DFT results

Within r2SCAN, Ru3Hf2Sc in P4/mmm is found to have a Fermi-level DOS projected onto Sc 3d orbitals (per eV per Sc atom) of 0.27, a Fermi-level DOS projected onto Hf 5d orbitals (per eV per Hf atom) of 0.21 and a Fermi-level DOS projected onto Ru 4d orbitals (per eV per Ru atom) of 0.19.
Hf3Nb2Ga3 in P63/mcm was studied in r2SCAN, where its real permittivity ε′ at 633 nm equals 4.4 and its imaginary part of the dielectric function at 633 nm equals 26.
Within r2SCAN+rVV10, Cs6Au2BrCl3 in C2/m is found to have an energy separation between the two highest valence bands of 0.01 eV.
N on O's site in SrGa2O4 in P21/c (site 4e at 0.45 0.14 0.47, in the growth that favours it most) was studied in r2SCAN with HSE06 band edges, where its formation energy (charge +3, Fermi level at VBM) equals -1.54 eV, its formation energy (charge +2, Fermi level at VBM) equals -1.10 eV, its formation energy (charge 0, Fermi level at VBM) equals 2.20 eV and its formation energy (charge -1, Fermi level at VBM) equals 5.18 eV.
Within r2SCAN+U, manganese aluminate spinel (temperature: 300, grain: 20) (remark: without scattering by spins) is found to have a maximum directional κL at 300 K from the r2SCAN+U phonon Boltzmann transport equation of 18.78 W/mK, an orientation-averaged κph at 300 K with all elements monoisotopic (Boltzmann transport, r2SCAN with a Hubbard U correction) of 18.80 W/mK, a r2SCAN+U phonon thermal conductivity in the a direction at 300 K from Boltzmann transport theory of 18.78 W/mK, a r2SCAN+U phonon thermal conductivity in the b direction at 300 K from the Boltzmann transport equation of 18.78 W/mK and a c-axis lattice thermal conductivity at 300 K from the Boltzmann transport equation with r2SCAN+U of 18.78 W/mK.
Cs3At2IBr3Cl3 in Cm was studied in TASK (remark: doubtful), where its electron band mass equals 3.29 m0.
Within r2SCAN, Cr2Ti2C3 in C2/m is found to have a largest sphere-integrated spin magnetic moment of 1.11 Bohr magnetons.
Rh3IrP8 in P1 was studied in LC-ωPBE, where its strong optical absorption onset E_onset at 10 μm⁻¹ equals 5.958 eV, its reflectance (589 nm) equals 25.19 %, its refractive index at 589 nm equals 3.015, its k at 589 nm equals 0.000, its refractive index at 193 nm equals 4.500 and its k at 193 nm equals 0.823.
NbLi4O5 in C2/c was studied in spin-polarised G0W0 from HSE06, where its energy of the lowest unoccupied d state relative to the CBM (G0W0 on HSE06) equals 2.80 eV.
ZrSn3O8 in P2/m (temperature: 300) was studied in Boltzmann equation in r2SCAN, where its r2SCAN BTE lattice thermal conductivity at 300 K, averaged over x, y and z equals 30.55 W/mK, its lattice thermal conductivity along the least conductive direction at 300 K (BTE, r2SCAN) equals 24.68 W/mK, its max-to-min anisotropy ratio of the phonon thermal conductivity at 300 K from r²SCAN BTE calculations equals 1.61, its mean relative spectral width of the phonon modes at 300 K from Boltzmann transport theory at the r²SCAN level equals 1.00 % and its relative coherence contribution to the lattice thermal conductivity at 300 K (BTE, r2SCAN) equals 2.00 %.
Within PET-OMAD-S (machine-learned potential), AlB3N4 in P-4m2 (at 3 gigapascals) is found to have a volume per atom of 7 Å3/atom.
Within HSE06, a native beryllium interstitial in BeCdS2 in Pna21 is found to have a double acceptor level (2-/-) above Ev of 3.57 eV and a double acceptor level (2-/-) below Ec of 0.03 eV.